Calculated properties

CrAs₂ (P6₃/mmc) by PBEsol+DMFT -> electronic specific heat coefficient 1.758 mJ/(mol K²)
CaSeO₃ (Pnma) by r²SCAN -> Cv(50 K) 18.0 J/(mol K), Cv(100 K) 46.5 J/(mol K), Cv(200 K) 80.0 J/(mol K), Cv(298 K) 97.0 J/(mol K), Cv(600 K) 116.0 J/(mol K), Cv(1000 K) 121.5 J/(mol K)
WCrPt₆ (P4/mmm) by r²SCAN -> E above hull 34 meV per atom, E_coh per atom 5.99 eV/atom, D(EF) 0.62 per eV per atom, Sommerfeld parameter γ from the bare DOS at EF 11.68 mJ/(mol K²), density ρ 19.27 g/cm^3, formation energy E_f calculated with spin–orbit coupling (SOC) -0.274 eV/atom
Mg₄Ni₅Bi₄ (R3m) by r²SCAN -> E above hull 54 meV per atom, E_coh per atom 3.16 eV/atom, D(EF) 0.46 per eV per atom, Sommerfeld parameter γ from the bare DOS at EF 14.0 mJ/(mol K²), density ρ 8.45 g/cm^3, formation energy E_f calculated with spin–orbit coupling (SOC) -0.097 eV/atom
Fe₂RhO (P3m1) by r²SCAN -> E above hull 229 meV per atom, E_coh per atom 5.02 eV/atom, D(EF) 0.68 per eV per atom, Sommerfeld parameter γ from the bare DOS at EF 6.44 mJ/(mol K²), density ρ 7.86 g/cm^3
211 MAX phase V₂AlC by r²SCAN -> Cv(50 K) 4.0 J/(mol K), Cv(100 K) 25.2 J/(mol K), Cv(200 K) 58.8 J/(mol K), Cv(298 K) 75.2 J/(mol K), Cv(600 K) 92.0 J/(mol K), Cv(1000 K) 96.8 J/(mol K)
TaNb₆V (Cmmm) by r²SCAN -> E above hull 48 meV per atom, E_coh per atom 6.38 eV/atom, D(EF) 1.22 per eV per atom, Sommerfeld parameter γ from the bare DOS at EF 23.04 mJ/(mol K²), density ρ 9.29 g/cm^3, formation energy E_f calculated with spin–orbit coupling (SOC) 0.020 eV/atom
amorphous silicon bismuth lead oxide (Si₀.₃₉Bi₀.₃₃Pb₀.₂₈O₁.₅₅₅) by r²SCAN+rVV10 (remark: a learned potential made the glass) -> S_vib(300 K) 2.92 k_B per atom, zero point energy EZP 70.8 meV per atom
ordered EuGe₀.₇₅Si₀.₂₅ (Pmm2) by r²SCAN -> E above hull 4 meV per atom, E_coh per atom 3.90 eV/atom, D(EF) 0.79 per eV per atom, Sommerfeld parameter γ from the bare DOS at EF 3.70 mJ/(mol K²), density ρ 6.86 g/cm^3
Mg₂HfNi₉ (R-3m) by r²SCAN -> E above hull 31 meV per atom, E_coh per atom 4.52 eV/atom, D(EF) 0.74 per eV per atom, Sommerfeld parameter γ from the bare DOS at EF 20.9 mJ/(mol K²), density ρ 8.34 g/cm^3, formation energy E_f calculated with spin–orbit coupling (SOC) -0.218 eV/atom
CrNiPd₁₄ (Amm2) by r²SCAN -> E above hull 32 meV per atom, E_coh per atom 4.11 eV/atom, D(EF) 1.15 per eV per atom, Sommerfeld parameter γ from the bare DOS at EF 43.4 mJ/(mol K²), density ρ 11.28 g/cm^3
ZrNbC₂ (P-6m2), under 5 GPa pressure by PBEsol+DMFT -> electronic specific heat coefficient 5.104 mJ/(mol K²)